At the r2SCAN+rVV10 level, VTe$_3$ [P2$_1$/m, no. 11] shows a unit cell volume (24 atoms) of 665.8 Å³.
At the r²SCAN level, MgCoRhGa [F$\bar{4}$3m, no. 216] shows a unit cell volume of 215.2 Å³ and a number of atoms in the cell of 16.
At the PET-OMAD-S (machine-learned potential) level, SrHCl [P4/nmm, no. 129] shows a unit cell volume (Z = 2) of 112.6 Å³.
At the r2SCAN+rVV10 level, BiScO4 [I41md] shows a cell volume (Z = 4) of 308.4 Å³.
According to PET-OMAD-S (machine-learned potential), Cu$_3$Au$_2$Sn [C2, no. 5] has a unit cell volume (Z = 2) of 180.3 Å³ and a volume per atom of 15.02 Å³.
At the r²SCAN level, Ca$_2$AlNbO$_6$ [C2/m, no. 12] shows a cell volume (Z = 2) of 222.4 Å³.
At the r²SCAN level, Li$_2$Sb [Fm$\bar{3}$m, no. 225] shows a conventional cell volume of 273.8 Å³ and a number of formula units Z of 4.
At the r2SCAN+rVV10 level, Ga$_2$Se$_5$ [C2, no. 5] shows a cell volume of 352.8 Å³ and a number of formula units Z of 2.